We ran r2SCAN meta-GGA on Ca4LaMg5 in P4/mmm and found that its spin polarisation at the Fermi level is 4 %. We ran r2SCAN meta-GGA on Ag₆CrF₁₂ in R3̄ and found that its spin polarisation at the Fermi level is 100 %.